DFT results

Q: What does DFT (r2SCAN) give for MgZn4HgSe4Te2 (No. 8)?
A: The cell volume V is 630.7 Å³, the number of formula units Z is 2 and the volume per atom is 26.28 Å³.

Task: estimate the PBE+D3(BJ) result for the indium tantalum selenide InTaSe4 (No. 10).
Answer: cell volume V (Z = 1) 144.6 Å³

Task: estimate the r²SCAN+rVV10 result for La4C2Cl5 (Immm).
Answer: cell volume V (Z = 2) 538.8 Å³ and volume per atom 24.49 Å³

Task: estimate the vdW-DF-cx result for the cesium erbium zinc selenide CsErZnSe3 (No. 63).
Answer: cell volume V (Z = 4) 691.4 Å³

Q: What does DFT (r2SCAN) give for V5Se2S2 (C2/m)?
A: The cell volume V is 267.8 Å³ and the number of atoms in the cell is 18.

Task: estimate the TM result for the Mg-Rh-Cu compound Mg5RhCu (No. 123).
Answer: cell volume V (Z = 1) 130.0 Å³

Q: What does MACE-MPA-0 (machine-learned potential) give for the vanadium niobium oxide VNbO4 (No. 119)?
A: The cell volume V (Z = 2) is 154.8 Å³.

Task: estimate the PET-OMat-S+D3(BJ) (machine-learned potential) result for ScNbO4 (P-4m2).
Answer: cell volume V (6 atoms) 64.42 Å³

Task: estimate the DFT (PBEsol) result for Ho2Fe6BC3 (No. 187).
Answer: cell volume V (12 atoms) 120.1 Å³

Task: estimate the r²SCAN+rVV10 result for C16H10N4 (No. 5).
Answer: cell volume V 555.0 Å³ and number of formula units Z 2

Q: What does r²SCAN+rVV10 give for the rubidium yttrium indium fluoride Rb2YInF6 (No. 225)?
A: The cell volume V (40 atoms) is 830.0 Å³.

Task: estimate the hybrid DFT (HSE06) result for the Ag-Cu-Al compound Ag2CuAl3 (No. 156).
Answer: cell volume V (Z = 1) 95.17 Å³